{"formula": "Mo2C8O2NCl2F2", "sg": "Amm2", "xc": "r2SCAN", "plasma energy (minimum over polarisation directions) [eV]": 0.09, "plasma frequency anisotropy ω_p,mid/ω_p,max along the principal axes": 0.43, "solar absorption efficiency of a flat surface [%]": 62, "light transmittance τ_v of a layer of thickness 10 nm under daylight illumination [%]": 92, "quasi-static Q_LSPR (−ε_1/ε_2) at 633 nm": 0.49, "reflectivity R(λ = 633 nm) [%]": 43}